Simulation summary

We ran PBEsol on indium aluminum arsenide (In3Al2As5) (R3m) and found that its conventional cell volume (hexagonal axes, 30 atoms) is 780.2 Å³.
When HfSeTe (C2) is calculated with rev-vdW-DF2 (remark: doubtful: it relaxed to a cell whose proportions differ from the given one's by over 8%), the conventional cell volume (Z = 4) is 346.0 Å³.
We ran r²SCAN+U on chromium vanadium oxide (CrVO3) (P6_3/mmc) and found that its conventional cell volume (10 atoms) is 104.1 Å³.
When the K-Ag-Au-Bi compound K4AgAuBi2 (C2/m) is calculated with MACE-MPA-0 (machine-learned potential), the conventional cell volume is 582.6 Å³ and the number of formula units Z is 2.
We ran PET-MAD-S 1.6 (machine-learned potential) on Zn2C (Fm-3m) and found that its conventional cell volume (12 atoms) is 135.1 Å³ and its volume per atom is 11.26 Å³.
When lithium peroxide (C2/m) is calculated with r²SCAN, the conventional cell volume (8 atoms) is 69.90 Å³.
When Ru9Ir (P-6m2) is calculated with PBEsol, the conventional cell volume (10 atoms) is 133.9 Å³ and the volume per atom is 13.39 Å³.
When ScPb2SbO6 (Fm-3m) is calculated with SevenNet-l3i5 (machine-learned potential), the conventional cell volume (40 atoms) is 548.3 Å³ and the volume per atom is 13.71 Å³.
We ran r²SCAN on calcium ruthenium oxide (Ca4RuO6) (R-3c) and found that its conventional cell volume (hexagonal axes) is 838.2 Å³ and its number of atoms in the cell is 66.
We ran PET-OMAD-S (machine-learned potential) on the Ir-Cu compound IrCu5 (P4/mmm) and found that its conventional cell volume (Z = 1) is 71.28 Å³.
When copper magnesium germanide (Cu6MgGe) (Amm2) is calculated with PBEsol, the conventional cell volume is 597.3 Å³ and the number of formula units Z is 6.
When C15H18Cl2O (C2) is calculated with r²SCAN+rVV10, the conventional cell volume (144 atoms) is 1371 Å³ and the volume per atom is 9.520 Å³.
We ran r²SCAN+rVV10 on Br5PtRhSe (P-1) and found that its conventional cell volume is 413.6 Å³ and its number of formula units Z is 2.
We ran r²SCAN+D3(BJ)-ATM on zirconium zinc silicide (ZrZn2Si) (P4/mmm) and found that its conventional cell volume (4 atoms) is 62.29 Å³ and its volume per atom is 15.57 Å³.
When CSi5 (R32) is calculated with SevenNet-0 (machine-learned potential), the conventional cell volume (hexagonal axes) is 591.7 Å³, the number of atoms in the cell is 36 and the volume per atom is 16.44 Å³.
We ran MS-PBEl on barium strontium germanide (BaSrGe) (F-43m) and found that its conventional cell volume is 502.8 Å³, its number of formula units Z is 4 and its volume per atom is 41.90 Å³.
We ran r²SCAN on the Mg-Cu-Zn compound MgCuZn3 (P-3m1) and found that its conventional cell volume is 1178 Å³, its number of formula units Z is 16 and its volume per atom is 14.72 Å³.
When Be4H2Mg3P4 (R-3m) is calculated with r²SCAN, the conventional cell volume (hexagonal axes, 39 atoms) is 512.5 Å³.
When C15 NdPt2 is calculated with r²SCAN, the conventional cell volume is 467.4 Å³ and the number of atoms in the cell is 24.
We ran OFR2 on the Ni-Zn-Al compound NiZn2Al6 (P-62m) and found that its conventional cell volume is 133.4 Å³ and its number of atoms in the cell is 9.
We ran r²SCAN+rVV10 on PbPtSe3 (Pnma) and found that its conventional cell volume is 469.0 Å³ and its number of formula units Z is 4.
We ran PBEsol on the Mn-Pt-Cu compound MnPt3Cu (Cmcm) (remark: not the ground state) and found that its conventional cell volume (20 atoms) is 276.8 Å³ and its volume per atom is 13.84 Å³.
When MgSi2 (R-3m) is calculated with PET-OMat-S (machine-learned potential), the conventional cell volume (hexagonal axes, 9 atoms) is 175.0 Å³.
We ran r²SCAN on KNaNb2O6 (R3) and found that its conventional cell volume (hexagonal axes) is 380.8 Å³, its number of atoms in the cell is 30 and its volume per atom is 12.69 Å³.